Computed values

Bi2NiMnO6 (P21/c) by r2SCAN+U => unit-cell volume (20 atoms) 232.0 Å³, volume per atom 11.60 Å³
Sn2SiGe4C (Cm, monoclinic) by DFT (PBEsol) => unit-cell volume 346.6 Å³, number of formula units Z 2
ZnNa2Br4 (Pnma, orthorhombic) by r2SCAN+rVV10 => unit cell volume 803.0 Å³, number of formula units Z 4
GeAsH (P3m1, trigonal) by DFT (PBEsol) => unit cell volume 60.48 Å³, number of formula units Z 1, volume per atom 20.16 Å³
BaBF5 (Amm2) by PET-MAD-S 1.6 (machine-learned potential) => volume of the conventional unit cell (Z = 2) 192.6 Å³, volume per atom 13.76 Å³
Ga3Zn (P4/mmm, tetragonal) by MACE-MPA-0 (machine-learned potential) (remark: doubtful: it relaxed to a cell whose proportions differ from the given one's by over 8%) => cell volume 71.86 Å³, number of atoms in the cell 4
Pd2YMg2 (I4/mmm, tetragonal) by hybrid DFT (HSE06) => cell volume (Z = 2) 202.8 Å³, volume per atom 20.28 Å³
SnCaBa2S4 (P2/m, monoclinic) by r2SCAN+rVV10 => conventional cell volume 224.2 Å³, number of formula units Z 1
Mo4IrRhNi2 (P4/mmm) by PET-OMat-S (machine-learned potential) => volume of the unit cell 112.2 Å³, number of atoms in the cell 8
B2 AuLi by DFT-LDA => unit-cell volume (2 atoms) 27.88 Å³, volume per atom 13.94 Å³
chalcopyrite AlAgSe2 by PBE0 => cell volume 396.3 Å³, number of atoms in the cell 16, volume per atom 24.77 Å³
SnZnAg2Te4 (Ama2, orthorhombic) by SevenNet-0 (machine-learned potential) => unit-cell volume (32 atoms) 1075 Å³, volume per atom 33.58 Å³